First-principles data

r2SCAN run on Pa2PuO7 (R-3m, no. 166) finished: energy above the hull (EAH) = 3 meV/atom, cohesion energy = 7.35 eV atom⁻¹, theoretical density = 10.09 g/cm3
r2SCAN+rVV10 run on I4/mmm TiAl3(101) on R-3 CaMgC2O6(10-14) (remark: this method failed a lab check: work of separation) finished: ideal work of separation (W_sep) = 0.664 J/m^2
r2SCAN+rVV10 run on BaSr2MnS4 (Cmcm) finished: single-crystal elastic constant C11 = 96.9 GPa, single-crystal elastic constant C12 = 38.0 GPa, single-crystal elastic constant C13 = 25.2 GPa, single-crystal elastic constant C22 = 81.1 GPa, single-crystal elastic constant C23 = 32.0 GPa, single-crystal elastic constant C33 = 83.7 GPa
SG4 run on SrIr2P2 (I4/mmm), +3% uniaxial strain along [110] finished: DOS within ~0.2 eV of E_F = 0.400 states/eV per atom, total energy per atom referenced to zero strain = 13.28 meV/atom, uniaxial stress (+ tensile, − compressive) = 7.485 GPa
rev-vdW-DF2 run on sodium bromate (P213, no. 198) finished: polycrystalline shear modulus G = 18.9 GPa, effective isotropic Young modulus Y = 47.3 GPa, Poisson coefficient ν in the isotropic approximation = 0.249, elastic modulus C11 = 61.4 GPa, elastic modulus C12 = 16.5 GPa, elastic modulus C13 = 16.5 GPa; vs observed: shear modulus = 16.68 GPa (cubic, single crystal, 298 K, Hill average of single-crystal constants, adiabatic, ultrasonic pulse), Poisson's ratio = 0.263 (cubic, single crystal, 300 K, Hill average of single-crystal constants, adiabatic, ultrasonic pulse), C11 = 55.7 GPa (single crystal, 298 K, ultrasonic), C12 = 16.28 GPa (single crystal)
TM run on UCu2P2O10 (C2/m, no. 12) finished: largest on-site spin moment = 0.670 μ_B
r2SCAN+U+rVV10 shifted to the HSE06 gap run on FrNiI3 (P63/mmc, no. 194) finished: RI (long-wavelength limit) = 2.09, electronic dielectric constant = 4.38, refractive index at a wavelength of 589 nm = 2.21, optical birefringence (λ → ∞) = 0.027, double refraction for 589 nm light = 0.031, E_onset (direct absorption, α = 1/μm) = 2.88 eV
r2SCAN run on Ba3Te4O11 (P-1, no. 2) finished: electron Fröhlich coupling constant = 6.39, mean longitudinal optical phonon energy = 33 meV
r2SCAN run on LaYAg (Cmcm, no. 63) finished: volume-specific absorption cross-section σ_abs/V of a small sphere in H₂O (400–700 nm) = 23 μm²/μm³, volume-specific absorption cross-section σ_abs/V of a small sphere in H₂O (700–1350 nm) = 6.1 μm²/μm³
r2SCAN run on Tl4HgU3O12 (Im-3m, no. 229) finished: energy spacing of the two uppermost valence bands = 0.00 eV
PBEsol run on Cs3RbSe2 (P-4m2, no. 115), under 0.5 GPa finished: mean atomic volume = 44.9 Å³/atom
r2SCAN run on Gd3MnGaS7 (P63, no. 173), evaluated at temperature T = 600 K finished: wavenumber below which vibrational modes carry 50% of the heat current = 34 1/cm, wavenumber below which vibrational modes carry 90% of the heat current = 76 1/cm
r2SCAN run on SrEuTcH6 (F-43m) finished: enthalpy of formation = -0.55 eV atom⁻¹
r2SCAN run on CoNiAg2 (P-6m2, no. 187) (remark: doubtful: it includes the strain energy of another functional's geometry) finished: enthalpy of formation = 0.38 eV atom⁻¹
r2SCAN+rVV10 run on K2MgCdAs2 (P-4m2, no. 115) finished: m_h (∥ ab) = 0.40 m_0, c-axis hole effective mass = 22 m_0
HSE12s run on Pd2CuAuZn (Cmcm), on the lattice of Pd2AgAuZn finished: DOS within ~0.2 eV of E_F = 0.225 states/eV per atom
r2SCAN run on TiNbSi2As2 (P4mm, no. 99) (remark: without LO-TO splitting) finished: highest optical phonon frequency at Γ = 411 1/cm
HSE06+D3(BJ) run on BiSbAlS4Br (Cm, no. 8), -2.4% (001) biaxial strain finished: computed direct gap E_g,dir = 2.312 eV, total energy per atom referenced to zero strain = 8.450 meV/atom, mean biaxial stress (tension positive) = -2.568 GPa
r2SCAN+rVV10 run on BaInBi4 (F-43m, no. 216) finished: average Bader volume per Ba atom = 30.4 Å3, average Bader volume per In atom = 34.2 Å3, average Bader volume per Bi atom = 35.6 Å3
r2SCAN with HSE06 band edges run on film of crystalline osmium on amorphous zirconia (remark: a learned potential made the glass; doubtful) finished: Schottky barrier Φ_p = 3.341 eV
r2SCAN+rVV10 run on U8VMo2Tc (Pmmm, no. 47), (121) slab finished: surface formation energy = 2.56 J/m^2
r2SCAN+U and HSE06 run on CuFeAlO4 (P21, no. 4) finished: frequency of the strongest IR mode = 601 1/cm, infrared intensity I_IR of the strongest IR-active phonon = 556 km/mol, total IR intensity = 5322 km/mol, frequency of the highest polar LO mode = 791 1/cm
r2SCAN run on Sc2TiRh3 (P4/mmm, no. 123) finished: mean atomic volume = 16.0 Å³/atom
r2SCAN+D3(BJ) run on SnPbO2 (Pmm2, no. 25), (3+3) SL finished: avg. distance from Pb to its 4 NNs = 2.338 Å